Calculations on the Am-Bi compound Am₃Bi in P6₃/mmc with r2SCAN+rVV10 yield a total magnetic moment per formula unit of 22.26 μB. With r2SCAN+rVV10, we obtain for Sn₃Ge₁₉Si₄ in C2 a magnetic moment of 0.00 μB/formula unit. With hybrid DFT (HSE06), we obtain for CuCd₂BO₄ in I-42m a total spin moment of 0.00 μB per formula unit. With r2SCAN+D3(BJ), we obtain for VWS₃Se in P3m1 (remark: another spin order may be lower) a net moment per formula unit of 0.96 μB. Calculations on the Fe-Be-Al compound Fe₂BeAl₃ in Fd-3m with DFT (r2SCAN) yield a magnetic moment of 0.00 μB/formula unit. With BLYP, we obtain for CrTi2ZrN4 in R3m (remark: another spin order may be lower) a total spin moment of 2.07 μB per formula unit. With DFT-PBEsol, we obtain for the lead iron titanium oxide PbFe₂TiO₆ in R3 a total spin moment of 0.00 μB per formula unit. Calculations on the Ti-Co compound Ti₃Co₄ in I4/mmm with DFT-PBEsol (remark: doubtful: two programs disagree under PBEsol; another spin order may be lower) yield a total magnetic moment of 4.79 μB per formula unit. Calculations on cesium hexaiodoplatinate in I4/mmm with r2SCAN+rVV10 yield a magnetic moment of 0.00 μB/formula unit. With WC, we obtain for Mn6PbGaC2 in P4/mmm (remark: another spin order may be lower) a magnetic moment per formula unit of 9.48 μB. Calculations on Li₈BiMg₄₈Sc₇O₆₄ in I4/mmm with DFT (r2SCAN) yield a magnetic moment per formula unit of 0.00 μB. Calculations on hexagonal palladium silicide with DFT (LDA) yield a magnetic moment per formula unit of 0.00 μB. Calculations on the nickel ruthenium selenide Ni₂RuSe₆ in Pca2₁ with DFT (r2SCAN) yield a magnetic moment per formula unit of 0.00 μB. With DFT (r2SCAN), we obtain for the titanium vanadium carbide Ti₂V₃C₄ in C2/m a magnetic moment of 0.00 μB per formula unit. With r2SCANh, we obtain for Be₁₅SnSe₈S₈ in Fmm2 a total magnetic moment of 0.00 μB per formula unit. With BEEF-vdW, we obtain for the V-Mn-Fe compound VMnFe₄ in F-43m (remark: doubtful; another spin order may be lower) a total magnetic moment of 10.41 μB per formula unit.